Calculated properties

| Compound | Method | Remark | Result |
|---|---|---|---|
| non-crystalline Zn6.4Ge1.8Te27.3O64.5 | r2SCAN+rVV10 | a learned potential made the glass; this method failed its lab check; its conductivities tend to be low | Allen-Feldman thermal conductivity (100 K) 0.298 W/(m K); Allen-Feldman thermal conductivity (150 K) 0.377 W/(m K); Allen-Feldman thermal conductivity (200 K) 0.432 W/(m K); Allen-Feldman thermal conductivity (250 K) 0.470 W/(m K); Allen-Feldman thermal conductivity (400 K) 0.534 W/(m K); Allen-Feldman thermal conductivity (500 K) 0.554 W/(m K) |
| amorphous In17Te75Se8 | r2SCAN+rVV10 | a learned potential made the glass; this method failed its lab check; its conductivities tend to be low | Allen-Feldman thermal conductivity (100 K) 0.128 W/(m K); Allen-Feldman thermal conductivity (150 K) 0.133 W/(m K); Allen-Feldman thermal conductivity (200 K) 0.135 W/(m K); Allen-Feldman thermal conductivity (250 K) 0.136 W/(m K); Allen-Feldman thermal conductivity (400 K) 0.137 W/(m K); Allen-Feldman thermal conductivity (500 K) 0.137 W/(m K) |
| non-crystalline SiBN:H (16 at.% Si, 36 at.% B, 27 at.% N and 21 at.% H, 2.786 g/cc) | r2SCAN+rVV10 | a learned potential made the glass; the glass is under strong stress; this method failed its lab check; its conductivities tend to be low | Allen-Feldman thermal conductivity (600 K) 1.67 W/(m K) |
| amorphous Zn34In30Zr25Ga11 oxide | r2SCAN+rVV10 | a learned potential made the glass; this method failed its lab check; its conductivities tend to be low | Allen-Feldman thermal conductivity (100 K) 0.467 W/(m K); Allen-Feldman thermal conductivity (150 K) 0.623 W/(m K); Allen-Feldman thermal conductivity (200 K) 0.730 W/(m K); Allen-Feldman thermal conductivity (250 K) 0.803 W/(m K); Allen-Feldman thermal conductivity (400 K) 0.913 W/(m K); Allen-Feldman thermal conductivity (500 K) 0.946 W/(m K) |
| non-crystalline SbSeS (atomic ratio Sb:Se:S = 38:57:5) | r2SCAN+rVV10 | a learned potential made the glass; this method failed its lab check; its conductivities tend to be low | Allen-Feldman thermal conductivity (100 K) 0.162 W/(m K); Allen-Feldman thermal conductivity (150 K) 0.173 W/(m K); Allen-Feldman thermal conductivity (200 K) 0.177 W/(m K); Allen-Feldman thermal conductivity (250 K) 0.179 W/(m K); Allen-Feldman thermal conductivity (400 K) 0.182 W/(m K); Allen-Feldman thermal conductivity (500 K) 0.182 W/(m K) |
| non-crystalline GeAsSe (atomic ratio Ge:As:Se = 32:7:61) | r2SCAN+rVV10 | a learned potential made the glass; this method failed its lab check; its conductivities tend to be low | Allen-Feldman thermal conductivity (600 K) 0.165 W/(m K) |
| melt-quenched amorphous gallium-arsenic-sulfur (18 at.% Ga, 22 at.% As and 60 at.% S) | r2SCAN+rVV10 | a learned potential made the glass; this method failed its lab check; its conductivities tend to be low | Allen-Feldman thermal conductivity (100 K) 0.185 W/(m K); Allen-Feldman thermal conductivity (150 K) 0.208 W/(m K); Allen-Feldman thermal conductivity (200 K) 0.220 W/(m K); Allen-Feldman thermal conductivity (250 K) 0.226 W/(m K); Allen-Feldman thermal conductivity (400 K) 0.235 W/(m K); Allen-Feldman thermal conductivity (500 K) 0.237 W/(m K) |
| non-crystalline Hf25.4Al5.8Si3.1O65.7 | r2SCAN+rVV10 | a learned potential made the glass; this method failed its lab check; its conductivities tend to be low | Allen-Feldman thermal conductivity (600 K) 0.978 W/(m K) |
| non-crystalline Sn15.9Ga11In5.7Zn5.3O62.1 | r2SCAN+rVV10 | a learned potential made the glass; this method failed its lab check; its conductivities tend to be low | Allen-Feldman thermal conductivity (100 K) 0.457 W/(m K); Allen-Feldman thermal conductivity (150 K) 0.609 W/(m K); Allen-Feldman thermal conductivity (200 K) 0.714 W/(m K); Allen-Feldman thermal conductivity (250 K) 0.787 W/(m K); Allen-Feldman thermal conductivity (400 K) 0.902 W/(m K); Allen-Feldman thermal conductivity (500 K) 0.936 W/(m K) |
| non-crystalline Zn26.5Ge10.2W4.1O59.2 | r2SCAN+rVV10 | a learned potential made the glass; this method failed its lab check; its conductivities tend to be low | Allen-Feldman thermal conductivity (100 K) 0.402 W/(m K); Allen-Feldman thermal conductivity (150 K) 0.506 W/(m K); Allen-Feldman thermal conductivity (200 K) 0.571 W/(m K); Allen-Feldman thermal conductivity (250 K) 0.615 W/(m K); Allen-Feldman thermal conductivity (400 K) 0.684 W/(m K); Allen-Feldman thermal conductivity (500 K) 0.706 W/(m K) |
| non-crystalline Al26.1Hf8.6Nb2.6O62.8 | r2SCAN+rVV10 | a learned potential made the glass; this method failed its lab check; its conductivities tend to be low | Allen-Feldman thermal conductivity (600 K) 1.35 W/(m K) |
| non-crystalline Al21.3Si13.4Y2.6O62.7 | r2SCAN+rVV10 | a learned potential made the glass; this method failed its lab check; its conductivities tend to be low | Allen-Feldman thermal conductivity (600 K) 1.28 W/(m K) |
| non-crystalline Sn26.9Hf5In1.7O66.4 | r2SCAN+rVV10 | a learned potential made the glass; this method failed its lab check; its conductivities tend to be low | Allen-Feldman thermal conductivity (100 K) 0.432 W/(m K); Allen-Feldman thermal conductivity (150 K) 0.582 W/(m K); Allen-Feldman thermal conductivity (200 K) 0.690 W/(m K); Allen-Feldman thermal conductivity (250 K) 0.768 W/(m K); Allen-Feldman thermal conductivity (400 K) 0.892 W/(m K); Allen-Feldman thermal conductivity (500 K) 0.930 W/(m K) |
| non-crystalline Hf22.7Si10.7O66.7 | r2SCAN+rVV10 | a learned potential made the glass; this method failed its lab check; its conductivities tend to be low | Allen-Feldman thermal conductivity (100 K) 0.350 W/(m K); Allen-Feldman thermal conductivity (150 K) 0.474 W/(m K); Allen-Feldman thermal conductivity (200 K) 0.567 W/(m K); Allen-Feldman thermal conductivity (250 K) 0.636 W/(m K); Allen-Feldman thermal conductivity (400 K) 0.754 W/(m K); Allen-Feldman thermal conductivity (500 K) 0.793 W/(m K) |
| amorphous Hf69Ta31 oxide | r2SCAN+rVV10 | a learned potential made the glass; this method failed its lab check; its conductivities tend to be low | Allen-Feldman thermal conductivity (600 K) 0.977 W/(m K) |
| non-crystalline Al21.9Mg9.7Si6.9B2O59.4 | r2SCAN+rVV10 | a learned potential made the glass; this method failed its lab check; its conductivities tend to be low | Allen-Feldman thermal conductivity (100 K) 0.526 W/(m K); Allen-Feldman thermal conductivity (150 K) 0.807 W/(m K); Allen-Feldman thermal conductivity (200 K) 1.01 W/(m K); Allen-Feldman thermal conductivity (250 K) 1.16 W/(m K); Allen-Feldman thermal conductivity (400 K) 1.40 W/(m K); Allen-Feldman thermal conductivity (500 K) 1.48 W/(m K) |
| non-crystalline Ga17.3Ge9.8W6.8O66 | r2SCAN+rVV10 | a learned potential made the glass; the cells have voids; this method failed its lab check; its conductivities tend to be low | Allen-Feldman thermal conductivity (100 K) 0.344 W/(m K); Allen-Feldman thermal conductivity (150 K) 0.437 W/(m K); Allen-Feldman thermal conductivity (200 K) 0.496 W/(m K); Allen-Feldman thermal conductivity (250 K) 0.537 W/(m K); Allen-Feldman thermal conductivity (400 K) 0.606 W/(m K); Allen-Feldman thermal conductivity (500 K) 0.630 W/(m K) |
| amorphous Al75Ti25 oxide | r2SCAN+rVV10 | a learned potential made the glass; this method failed its lab check; its conductivities tend to be low | Allen-Feldman thermal conductivity (100 K) 0.552 W/(m K); Allen-Feldman thermal conductivity (150 K) 0.876 W/(m K); Allen-Feldman thermal conductivity (200 K) 1.13 W/(m K); Allen-Feldman thermal conductivity (250 K) 1.31 W/(m K); Allen-Feldman thermal conductivity (400 K) 1.62 W/(m K); Allen-Feldman thermal conductivity (500 K) 1.72 W/(m K) |
| non-crystalline Al29.1Ba13.7O57.3 | r2SCAN+rVV10 | a learned potential made the glass; this method failed its lab check; its conductivities tend to be low | Allen-Feldman thermal conductivity (100 K) 0.350 W/(m K); Allen-Feldman thermal conductivity (150 K) 0.489 W/(m K); Allen-Feldman thermal conductivity (200 K) 0.588 W/(m K); Allen-Feldman thermal conductivity (250 K) 0.659 W/(m K); Allen-Feldman thermal conductivity (400 K) 0.777 W/(m K); Allen-Feldman thermal conductivity (500 K) 0.815 W/(m K) |
| non-crystalline Hf–Ba–O–N (26.3 at.% Hf, 16.8 at.% Ba, 31.9 at.% O and 25 at.% N) | r2SCAN+rVV10 | a learned potential made the glass; this method failed its lab check; its conductivities tend to be low | Allen-Feldman thermal conductivity (600 K) 0.630 W/(m K) |
| non-crystalline GeSbSe (atomic ratio Ge:Sb:Se = 43:25:32) | r2SCAN+rVV10 | a learned potential made the glass; this method failed its lab check; its conductivities tend to be low | Allen-Feldman thermal conductivity (600 K) 0.191 W/(m K) |
| non-crystalline Sn24Zn14.1O62 | r2SCAN+rVV10 | a learned potential made the glass; this method failed its lab check; its conductivities tend to be low | Allen-Feldman thermal conductivity (100 K) 0.442 W/(m K); Allen-Feldman thermal conductivity (150 K) 0.586 W/(m K); Allen-Feldman thermal conductivity (200 K) 0.686 W/(m K); Allen-Feldman thermal conductivity (250 K) 0.756 W/(m K); Allen-Feldman thermal conductivity (400 K) 0.864 W/(m K); Allen-Feldman thermal conductivity (500 K) 0.896 W/(m K) |
| amorphous As35Ge13Se52 | r2SCAN+rVV10 | a learned potential made the glass; this method failed its lab check; its conductivities tend to be low | Allen-Feldman thermal conductivity (100 K) 0.127 W/(m K); Allen-Feldman thermal conductivity (150 K) 0.135 W/(m K); Allen-Feldman thermal conductivity (200 K) 0.139 W/(m K); Allen-Feldman thermal conductivity (250 K) 0.141 W/(m K); Allen-Feldman thermal conductivity (400 K) 0.143 W/(m K); Allen-Feldman thermal conductivity (500 K) 0.143 W/(m K) |
| amorphous Ga14Ge11S75 | r2SCAN+rVV10 | a learned potential made the glass; this method failed its lab check; its conductivities tend to be low | Allen-Feldman thermal conductivity (100 K) 0.160 W/(m K); Allen-Feldman thermal conductivity (150 K) 0.177 W/(m K); Allen-Feldman thermal conductivity (200 K) 0.185 W/(m K); Allen-Feldman thermal conductivity (250 K) 0.189 W/(m K); Allen-Feldman thermal conductivity (400 K) 0.194 W/(m K); Allen-Feldman thermal conductivity (500 K) 0.196 W/(m K) |